DFT results

Within r2SCAN, triclinic In₂CuSeS₃ [No. 1] is found to have an average QTAIM charge of Cu of 0.63 e, an average QTAIM charge of In of 1.26 e, an average QTAIM charge of Se of -0.63 e and an average QTAIM charge of S of -0.84 e.

cubic AlZnPdRu [No. 216] was studied in r2SCAN, where its average QTAIM charge of Ru equals -1.24 e, its average QTAIM charge of Pd equals -1.11 e, its average QTAIM charge of Zn equals 0.42 e and its average QTAIM charge of Al equals 1.93 e.

Within r2SCAN, tetragonal Zn₉Ni₂La [No. 141] is found to have an average QTAIM charge of La of 1.47 e, an average QTAIM charge of Ni of -0.47 e and an average QTAIM charge of Zn of -0.06 e.

tetragonal MgCaSi [No. 129] was studied in r2SCAN, where its average QTAIM charge of Ca equals 1.37 e, its average QTAIM charge of Mg equals 1.51 e and its average QTAIM charge of Si equals -2.87 e.